{"compound": "strontium calcium lanthanum hydride SrCaLaH7", "space_group": "P3m1", "method": "r²SCAN", "highest vibration at Γ, without the longitudinal shift [cm⁻¹]": 1123, "frequency of the strongest infrared line [cm⁻¹]": 541, "share of the strongest infrared line in the strength of all [%]": 39, "strength of the strongest infrared line [km/mol per formula unit]": 9854, "strength per volume of all the infrared lines [km/mol per Å³]": 188.89}
{"compound": "tin lead silicide SnPb5Si2", "space_group": "P3m1", "system": "under 6 GPa", "method": "PBE", "change in volume [%]": -13.01}
{"compound": "CoTcO3", "space_group": "R-3", "method": "r²SCAN", "density [g/cm³]": 6.48, "energy above competing phases [meV/atom]": 39, "cohesive energy [eV/atom]": 5.34}
{"compound": "zirconium titanium nitride ZrTiN2", "space_group": "P-6m2", "method": "r²SCAN", "computed band gap [eV]": 0.00}